Calculated properties

the rubidium magnesium zinc fluoride Rb2MgZn3F12 (R-3m, No. 166) was studied in DFT (r2SCAN), where its calculated energy gap equals 0.0 eV. Within DFT (LDA), intermetallic TaNb7 (I4/mmm, No. 139) is found to have a calculated energy gap of 0.0 eV.